DFT results

With r2SCAN meta-GGA, we obtain for 9R perovskite barium metasilicate (-1.5% [1-100] uniaxial strain) a strain averaged over the two transverse directions of 0.333 %.